| compound | symmetry | method | result |
|---|---|---|---|
| tetragonal La8O8STe3 | P4/mmm | MACE-MPA-0 (machine-learned potential) | unit cell volume (Z = 1) 431.2 Å³ |
| cubic tantalum(IV) carbide | - | PET-MAD-S 1.6 (machine-learned potential) | unit cell volume 88.78 Å³; number of formula units Z 4; volume per atom 11.10 Å³ |
| monoclinic manganese titanium oxide MnTiO4 | P21/m | r2SCAN+U | unit cell volume (12 atoms) 128.9 Å³ |
| Sr2As2O2Te2Se | C2/m | r2SCAN | unit cell volume (Z = 2) 437.9 Å³; volume per atom 24.33 Å³ |
| tetragonal copper zinc tin sulphide | P-42c | r2SCAN+SOC | unit cell volume 317.0 Å³; number of formula units Z 2 |
| monoclinic HgCd3S3Se | Pm | SevenNet-l3i5 (machine-learned potential) | unit cell volume 218.8 Å³; number of atoms in the cell 8 |
| rhombohedral intermetallic La2Au4AgGa | R-3m | PW91 | unit cell volume (hexagonal axes) 532.1 Å³; number of atoms in the cell 24 |
| rhombohedral sodium lanthanum tin oxide NaLaSn2O6 | R3 | PBEsol | unit cell volume (hexagonal axes) 384.9 Å³; number of formula units Z 3 |
| orthorhombic intermetallic Hf2Pt3Cu3 | Pmmm | PET-OMAD-S (machine-learned potential) | unit cell volume (Z = 1) 119.7 Å³ |
| rhombohedral H2TaBiS6 | R3 | LDA | unit cell volume (hexagonal axes) 503.3 Å³; number of atoms in the cell 30 |
| monoclinic intermetallic Hf3Zr3Fe8In2 | Cm | HSE06 | unit cell volume 485.2 Å³; number of atoms in the cell 32 |
| trigonal ordered Hg0.5Mg0.5Se | P3m1 | PET-OMAD-S (machine-learned potential) | unit cell volume 219.9 Å³; number of atoms in the cell 8; volume per atom 27.49 Å³ |
| trigonal Zr2MnNS2 | P-3m1 | r2SCAN+rVV10 | unit cell volume 92.94 Å³; number of atoms in the cell 6; volume per atom 15.49 Å³ |
| Ti6O | P-31m | r2SCAN | unit cell volume 106.6 Å³; number of atoms in the cell 7 |
| tetragonal copper zinc sulfide CuZnS2 | P-4m2 | SevenNet-l3i5 (machine-learned potential) | unit cell volume (4 atoms) 75.49 Å³ |
| cubic intermetallic Sc5Cu12Al12 | I-43m | PBEsol | unit cell volume (58 atoms) 841.0 Å³; volume per atom 14.50 Å³ |
| CuPt-ordered GaAs0.5Sb0.5 | - | LDA | unit cell volume (hexagonal axes) 299.3 Å³; number of atoms in the cell 12 |
| Al5P3As2 | R3m | PBEsol | unit cell volume (hexagonal axes, 30 atoms) 642.5 Å³ |
| tetragonal intermetallic KNa3In2Al2 | P-4m2 | MACE-MPA-0 (machine-learned potential) | unit cell volume 202.3 Å³; number of formula units Z 1 |
| Bi2SiTe5 | C2/m | r2SCAN+rVV10 | unit cell volume (Z = 4) 1073 Å³ |
| orthorhombic aluminum titanium oxide AlTi15O32 | Amm2 | r2SCAN+U | unit cell volume 1092 Å³; number of formula units Z 2; volume per atom 11.38 Å³ |
| monoclinic InAg23BAs7S32 | Cm | HSE06 | unit cell volume 2908 Å³; number of atoms in the cell 128 |
| monoclinic chromium molybdenum oxide Cr3MoO8 | P21/c | r2SCAN+U | unit cell volume (24 atoms) 243.1 Å³; volume per atom 10.13 Å³ |
| half-Heusler TiPtGe | F-43m | PBEsol | unit cell volume 206.9 Å³; number of atoms in the cell 12 |
| hexagonal silver aluminium oxide | P63/mmc | HSE06 | unit cell volume 88.24 Å³; number of atoms in the cell 8 |
| hexagonal zirconium niobium silicide Zr3Nb2Si3 | P63/mcm | PBE | unit cell volume 288.2 Å³; number of atoms in the cell 16; volume per atom 18.01 Å³ |
| orthorhombic CsCNS | Pnma | PBE | unit cell volume 458.5 Å³; number of formula units Z 4 |
| Ba3Ag2Bi4 | C2/m | r2SCAN+rVV10 | unit cell volume 608.0 Å³; number of atoms in the cell 18 |
| hexagonal Si3C2Ge | P63mc | PBEsol | unit cell volume 154.9 Å³; number of formula units Z 2; volume per atom 12.91 Å³ |
| rhombohedral chromium telluride Cr3Te4 | R-3 | PET-OMat-S (machine-learned potential) | unit cell volume (hexagonal axes) 960.4 Å³; number of formula units Z 6 |
| monoclinic BaIO6N | Cm | r2SCAN+rVV10 | unit cell volume 296.1 Å³; number of formula units Z 2 |
| orthorhombic Hf4N3O | Cmmm | MACE-MPA-0 (machine-learned potential) | unit cell volume 188.2 Å³; number of formula units Z 2 |